Computed values

crystal; symmetry; case; functional; vibrational entropy at 600 K by SCPH in a learned potential [J/(mol K)]; temperature from which it is stable by SCPH in a learned potential [K]; anharmonicity σ, without zero-point motion, at 600 K by SCPH in a learned potential
tetragonal Ag4AsClSe4; I-4; temperature: 600; PET-MAD, anharmonic (SCPH), on a structure that the potential relaxed and DFT didn't; 615; 0.0; 0.49
orthorhombic AsMn3; Cmcm; temperature: 600; PET-OMat, anharmonic (SCPH), on a structure that the potential relaxed and DFT didn't; 186.0; 0.0; 0.34
rhombohedral N2Ti3; R-3c; temperature: 600; PET-OMAD, anharmonic (SCPH), on a structure that the potential relaxed and DFT didn't; 152.5; 0.0; 0.20